Simulation summary

Ca₃Si₄P₆ (space group P2₁/m, no. 11); r²SCAN; E above hull 59 meV/atom; E_coh per atom 4.20 eV per atom; D_calc 2.54 g/cm3
LaSCl (space group P4/nmm, no. 129); r2SCAN+rVV10; E above hull 29 meV/atom; E_coh per atom 5.53 eV per atom; D_calc 4.23 g/cm3 [experimental value: LaSCl (orthorhombic, α-CeSI type, Pbca): density 4.16 g/cm³ (X-ray density, X-ray powder diffraction)]
K₃HCl₂ (space group P3̄m1, no. 164); r2SCAN+rVV10; E above hull 12 meV/atom; E_coh per atom 2.90 eV per atom; D_calc 1.88 g/cm3
RbNa₂I₃ (space group Immm, no. 71); r2SCAN+rVV10; E above hull 43 meV/atom; E_coh per atom 2.75 eV per atom; D_calc 3.59 g/cm3; SOC-corrected formation energy -1.494 eV per atom